First-principles data

## ScPd2Zn10 (Fmmm)
DFT (r2SCAN) results
N_3d(EF) of Sc in states/(eV·Sc atom): 1.57
N_4d(EF) of Pd in states/(eV·Pd atom): 0.26
N_3d(EF) of Zn in states/(eV·Zn atom): 0.009

## Ca3AgAu6Ge4 (Imm2)
DFT (r2SCAN) results
N_3d(EF) of Ca in states/(eV·Ca atom): 0.28
N_4d(EF) of Ag in states/(eV·Ag atom): 0.071
N_5d(EF) of Au in states/(eV·Au atom): 0.083
N_4s(EF) of Ge in states/(eV·Ge atom): 0.048
N_4p(EF) of Ge in states/(eV·Ge atom): 0.38